Calculated properties

NbCu2Al (Fm-3m)
functional: SOGGA
unit cell volume (Z = 4): 219.0 Å³